DFT results

1. Ti$_{5}$MoC$_{6}$ (C2/m): r²SCAN energy above hull 18 meV/atom, cohesive energy 7.08 eV/atom, states at Fermi level 0.31 per eV per atom, unenhanced Sommerfeld coefficient 8.9 mJ/(mol K²), density 5.57 g/cm³
2. Yb$_{2}$PdGe$_{6}$ (Amm2): r²SCAN energy above hull 94 meV/atom, cohesive energy 3.93 eV/atom, states at Fermi level 0.63 per eV per atom, unenhanced Sommerfeld coefficient 13.32 mJ/(mol K²), density 8.17 g/cm³, formation energy with spin-orbit coupling -0.442 eV/atom
3. La$_{2}$PdAs (Cmcm): r2SCAN+rVV10 energy above hull 59 meV/atom, cohesive energy 5.26 eV/atom, states at Fermi level 0.67 per eV per atom, unenhanced Sommerfeld coefficient 6.36 mJ/(mol K²), density 6.89 g/cm³
4. Ba4LaTi5O15 (C2/m): r2SCAN+U energy above hull 0.0 meV/atom, states at Fermi level 0.14 per eV per atom, unenhanced Sommerfeld coefficient 8.2 mJ/(mol K²), density 6.13 g/cm³
5. Sr$_{2}$PdAl$_{3}$ (R$\bar{3}$m): r²SCAN energy above hull 98 meV/atom, cohesive energy 3.51 eV/atom, states at Fermi level 0.54 per eV per atom, unenhanced Sommerfeld coefficient 7.56 mJ/(mol K²), density 4.50 g/cm³
6. NiRuZnGe (F-43m): r²SCAN energy above hull 89 meV/atom, cohesive energy 4.25 eV/atom, states at Fermi level 0.45 per eV per atom, unenhanced Sommerfeld coefficient 4.28 mJ/(mol K²), density 9.78 g/cm³
7. PuNp2Sr3N6 (C2/m): r²SCAN energy above hull 2 meV/atom, cohesive energy 5.20 eV/atom, states at Fermi level 0.35 per eV per atom, unenhanced Sommerfeld coefficient 9.8 mJ/(mol K²), density 8.92 g/cm³, formation energy with spin-orbit coupling -1.381 eV/atom
8. Ag$_{6}$MnCl$_{12}$ (R$\bar{3}$): r2SCAN+U+rVV10 energy above hull 29 meV/atom, states at Fermi level 0.35 per eV per atom, unenhanced Sommerfeld coefficient 15.6 mJ/(mol K²), density 4.36 g/cm³
9. Pt$_{5}$Cu$_{3}$ (R$\bar{3}$m): r²SCAN energy above hull 2 meV/atom, cohesive energy 5.17 eV/atom, states at Fermi level 0.51 per eV per atom, unenhanced Sommerfeld coefficient 9.60 mJ/(mol K²), density 17.2 g/cm³, formation energy with spin-orbit coupling -0.152 eV/atom
10. Ba4Ir2O9 (P-3m1): r²SCAN energy above hull 24 meV/atom, cohesive energy 5.27 eV/atom, states at Fermi level 0.17 per eV per atom, unenhanced Sommerfeld coefficient 6.0 mJ/(mol K²), density 7.50 g/cm³, formation energy with spin-orbit coupling -2.092 eV/atom
11. YPt$_{9}$In$_{2}$ (P4/mmm): r²SCAN energy above hull 1 meV/atom, cohesive energy 5.65 eV/atom, states at Fermi level 0.73 per eV per atom, unenhanced Sommerfeld coefficient 20.5 mJ/(mol K²), density 17.39 g/cm³, formation energy with spin-orbit coupling -0.606 eV/atom
12. LaRh$_{5}$As$_{2}$ (Immm): r²SCAN energy above hull 11 meV/atom, cohesive energy 5.32 eV/atom, states at Fermi level 0.56 per eV per atom, unenhanced Sommerfeld coefficient 10.56 mJ/(mol K²), density 9.97 g/cm³